First-principles data

r2SCAN meta-GGA gives ε-vanadium oxyphosphate (Cc) a hydrostatic charge constant (d_h) of 15.1 pC/N, a maximum shear-mode piezoelectric charge coefficient of 17.7 pC/N and a maximum thickness-shear mode (TSM) coupling k² of 13.6 %.
r²SCAN+rVV10 predicts that Ag2MgI4 (I-42m) has a hydrostatic charge constant (d_h) of 0.0 pC/N, a maximum shear-mode piezoelectric charge coefficient of 32.2 pC/N and a maximum thickness-shear mode (TSM) coupling k² of 10.2 %.
r2SCAN meta-GGA predicts that rhombohedral cesium germanium trichloride has a hydrostatic charge constant (d_h) of 23.0 pC/N, a minimum principal piezoelectric strain coefficient for a field along the polar axis of 4.2 pC/N, a maximum shear-mode piezoelectric charge coefficient of 13.6 pC/N and a maximum thickness-shear mode (TSM) coupling k² of 2.5 %.
r²SCAN+rVV10 gives Br3GeLi (P6_3) a hydrostatic charge constant (d_h) of 50.8 pC/N, a minimum principal piezoelectric strain coefficient for a field along the polar axis of 7.8 pC/N, a maximum shear-mode piezoelectric charge coefficient of 44.7 pC/N and a maximum thickness-shear mode (TSM) coupling k² of 14.9 %.
r2SCAN meta-GGA gives Zr3TiO8 (P1) a hydrostatic charge constant (d_h) of 2.2 pC/N, a maximum shear-mode piezoelectric charge coefficient of 17.8 pC/N and a maximum thickness-shear mode (TSM) coupling k² of 7.6 %.
r2SCAN meta-GGA gives CuGeO7Tb3 (P6_3) a hydrostatic charge constant (d_h) of 26.4 pC/N, a minimum principal piezoelectric strain coefficient for a field along the polar axis of -26.6 pC/N, a maximum shear-mode piezoelectric charge coefficient of 82.0 pC/N and a maximum thickness-shear mode (TSM) coupling k² of 30.7 %.
r2SCAN meta-GGA predicts that lithium phosphate monobasic (Cc) has a hydrostatic charge constant (d_h) of 0.9 pC/N, a maximum shear-mode piezoelectric charge coefficient of 12.8 pC/N and a maximum thickness-shear mode (TSM) coupling k² of 6.3 %.